Q: What does PBE+D3(BJ) give for the Li-Ag compound LiAg (Pm$\bar{3}$m, No. 221) (lattice parameters set to MgAg values)?
A: The D(E) averaged from about 0.2 eV below to about 0.2 eV above E$_F$ is 0.296 states/eV per atom, the direction-averaged Drude plasma frequency is 6.981 eV and the product of resistivity and electron mean free path, averaged over directions is 11.02 10⁻¹⁶ Ω m².